First-principles data

Q: What does r2SCAN with spin–orbit coupling give for hole carriers in Sr₆CaSnB₆O₁₈ (R3̄) (remark: The holes are so heavy that they may hop rather than move in bands, which the calculation assumes)?
A: The Seebeck coefficient α for a doping density of 1e+18/cm³ at 600 K is 847 μV/K, the Seebeck coefficient α for a doping density of 1e+19/cm³ at 600 K is 649 μV/K, the Seebeck coefficient α for a doping density of 1e+20/cm³ at 600 K is 450 μV/K and the Seebeck coefficient α for a doping density of 1e+21/cm³ at 600 K is 252 μV/K.

Task: estimate the r2SCAN with spin–orbit coupling result for electrons in LaPt2B (P6222) (remark: The undoped crystal's own electrons and holes change the coefficient by 10 μV/K or more up to 10²¹ per cm³ at 300 K, up to 10²¹ at 600 K and up to 10²¹ at 900 K, and the second set's often at heavier doping and lower temperature too. Those values hang on the overlap, and on giving electrons and holes the same relaxation time. r2SCAN can close a real gap. HSE06 gives these bands no gap).
Answer: Seebeck coefficient α for a doping density of 1e+18/cm³ at 600 K -1 μV/K, Seebeck coefficient α for a doping density of 1e+19/cm³ at 600 K -1 μV/K, Seebeck coefficient α for a doping density of 1e+20/cm³ at 600 K -2 μV/K and Seebeck coefficient α for a doping density of 1e+21/cm³ at 600 K -4 μV/K

Q: What does r2SCAN with spin–orbit coupling give for hole carriers in BaSb₂ (P2₁/m) (remark: The undoped crystal's own electrons and holes change the coefficient by 10 μV/K or more up to 10²⁰ per cm³ at 300 K, up to 10²⁰ at 600 K and up to 10²⁰ at 900 K, and the second set's often at heavier doping and lower temperature too. Those values, of which some even have their sign reversed, hang on the overlap, and on giving electrons and holes the same relaxation time. r2SCAN can close a real gap)?
A: The Seebeck coefficient α for a doping density of 1e+18/cm³ at 600 K is -35 μV/K, the Seebeck coefficient α for a doping density of 1e+19/cm³ at 600 K is -30 μV/K, the Seebeck coefficient α for a doping density of 1e+20/cm³ at 600 K is 17 μV/K and the Seebeck coefficient α for a doping density of 1e+21/cm³ at 600 K is 32 μV/K.

Q: What does HSE06 with spin–orbit coupling give for conduction-band electrons in TlKO (C2/m)?
A: The Seebeck coefficient α for a doping density of 1e+18/cm³ at 600 K is -531 μV/K, the Seebeck coefficient α for a doping density of 1e+19/cm³ at 600 K is -335 μV/K, the Seebeck coefficient α for a doping density of 1e+20/cm³ at 600 K is -153 μV/K and the Seebeck coefficient α for a doping density of 1e+21/cm³ at 600 K is -39 μV/K.

Task: estimate the HSE06 hybrid DFT result for conduction-band electrons in AlDyO₃ perovskite.
Answer: Seebeck coefficient α for a doping density of 1e+18/cm³ at 600 K -681 μV/K, Seebeck coefficient α for a doping density of 1e+19/cm³ at 600 K -483 μV/K, Seebeck coefficient α for a doping density of 1e+20/cm³ at 600 K -286 μV/K and Seebeck coefficient α for a doping density of 1e+21/cm³ at 600 K -106 μV/K

Task: estimate the r2SCAN with spin–orbit coupling result for holes in Zn2SnO4 (Cmmm) (remark: The undoped crystal's own electrons and holes change the coefficient by 10 μV/K or more up to 10¹⁸ per cm³ at 900 K, and the second set's often at heavier doping and lower temperature too. Those values hang on the gap, and on giving electrons and holes the same relaxation time. r2SCAN usually makes a gap too narrow. HSE06 gives these bands a gap of 2.49 eV).
Answer: Seebeck coefficient α for a doping density of 1e+18/cm³ at 600 K 808 μV/K, Seebeck coefficient α for a doping density of 1e+19/cm³ at 600 K 609 μV/K, Seebeck coefficient α for a doping density of 1e+20/cm³ at 600 K 411 μV/K and Seebeck coefficient α for a doping density of 1e+21/cm³ at 600 K 213 μV/K

Q: What does r2SCAN with spin–orbit coupling give for hole carriers in CsSbClF₃ (I4̄2m)?
A: The Seebeck coefficient α for a doping density of 1e+18/cm³ at 600 K is 679 μV/K, the Seebeck coefficient α for a doping density of 1e+19/cm³ at 600 K is 481 μV/K, the Seebeck coefficient α for a doping density of 1e+20/cm³ at 600 K is 281 μV/K and the Seebeck coefficient α for a doping density of 1e+21/cm³ at 600 K is 73 μV/K.

Task: estimate the r2SCAN with spin–orbit coupling result for conduction-band electrons in SnGeO₃ (P2₁/c).
Answer: Seebeck coefficient α for a doping density of 1e+18/cm³ at 600 K -523 μV/K, Seebeck coefficient α for a doping density of 1e+19/cm³ at 600 K -327 μV/K, Seebeck coefficient α for a doping density of 1e+20/cm³ at 600 K -148 μV/K and Seebeck coefficient α for a doping density of 1e+21/cm³ at 600 K -51 μV/K

Q: What does r2SCAN with spin–orbit coupling give for hole carriers in AuAgCl₄ (C2/c) (remark: The undoped crystal's own electrons and holes change the coefficient by 10 μV/K or more up to 10¹⁸ per cm³ at 600 K and up to 10¹⁹ at 900 K, and the second set's often at heavier doping and lower temperature too. Those values, of which some even have their sign reversed, hang on the gap, and on giving electrons and holes the same relaxation time. r2SCAN usually makes a gap too narrow. HSE06 gives these bands a gap of 1.83 eV)?
A: The Seebeck coefficient α for a doping density of 1e+18/cm³ at 600 K is 647 μV/K, the Seebeck coefficient α for a doping density of 1e+19/cm³ at 600 K is 538 μV/K, the Seebeck coefficient α for a doping density of 1e+20/cm³ at 600 K is 344 μV/K and the Seebeck coefficient α for a doping density of 1e+21/cm³ at 600 K is 163 μV/K.

Task: estimate the HSE06 with spin–orbit coupling result for hole carriers in PbCs₂O₃ (Cmcm).
Answer: Seebeck coefficient α for a doping density of 1e+18/cm³ at 600 K 705 μV/K, Seebeck coefficient α for a doping density of 1e+19/cm³ at 600 K 506 μV/K and Seebeck coefficient α for a doping density of 1e+20/cm³ at 600 K 307 μV/K

Task: estimate the HSE06 with spin–orbit coupling result for holes in K4CdBr6 (R-3c) (remark: The holes are so heavy that they may hop rather than move in bands, which the calculation assumes).
Answer: Seebeck coefficient α for a doping density of 1e+18/cm³ at 600 K 783 μV/K, Seebeck coefficient α for a doping density of 1e+19/cm³ at 600 K 585 μV/K, Seebeck coefficient α for a doping density of 1e+20/cm³ at 600 K 387 μV/K and Seebeck coefficient α for a doping density of 1e+21/cm³ at 600 K 189 μV/K

Task: estimate the HSE06 with spin–orbit coupling result for hole carriers in 2H-ScCuO₂.
Answer: Seebeck coefficient α for a doping density of 1e+18/cm³ at 600 K 852 μV/K, Seebeck coefficient α for a doping density of 1e+19/cm³ at 600 K 654 μV/K, Seebeck coefficient α for a doping density of 1e+20/cm³ at 600 K 455 μV/K and Seebeck coefficient α for a doping density of 1e+21/cm³ at 600 K 256 μV/K

Q: What does HSE06 hybrid DFT give for hole carriers in SnCuDy (P6₃mc)?
A: The Seebeck coefficient α for a doping density of 1e+18/cm³ at 600 K is -19 μV/K, the Seebeck coefficient α for a doping density of 1e+19/cm³ at 600 K is -19 μV/K, the Seebeck coefficient α for a doping density of 1e+20/cm³ at 600 K is -18 μV/K and the Seebeck coefficient α for a doping density of 1e+21/cm³ at 600 K is 5 μV/K.

Task: estimate the HSE06 with spin–orbit coupling result for hole carriers in Zn₂CuCa₂P₃ (P6₃/mmc).
Answer: Seebeck coefficient α for a doping density of 1e+18/cm³ at 600 K 541 μV/K, Seebeck coefficient α for a doping density of 1e+19/cm³ at 600 K 345 μV/K and Seebeck coefficient α for a doping density of 1e+20/cm³ at 600 K 162 μV/K

Task: estimate the r2SCAN with spin–orbit coupling result for holes in Hg5Se4S (R3m) (remark: The undoped crystal's own electrons and holes change the coefficient by 10 μV/K or more up to 10¹⁹ per cm³ at 300 K, up to 10²⁰ at 600 K and up to 10²⁰ at 900 K, and the second set's often at heavier doping and lower temperature too. Those values, of which some even have their sign reversed, hang on the overlap, and on giving electrons and holes the same relaxation time. r2SCAN can close a real gap).
Answer: Seebeck coefficient α for a doping density of 1e+18/cm³ at 600 K -65 μV/K, Seebeck coefficient α for a doping density of 1e+20/cm³ at 600 K 151 μV/K and Seebeck coefficient α for a doping density of 1e+21/cm³ at 600 K 89 μV/K

Q: What does HSE06 with spin–orbit coupling give for conduction-band electrons in Al₂Sr₃Ge₄ (C2/m)?
A: The Seebeck coefficient α for a doping density of 1e+18/cm³ at 600 K is -10 μV/K, the Seebeck coefficient α for a doping density of 1e+19/cm³ at 600 K is -31 μV/K, the Seebeck coefficient α for a doping density of 1e+20/cm³ at 600 K is -95 μV/K and the Seebeck coefficient α for a doping density of 1e+21/cm³ at 600 K is -75 μV/K.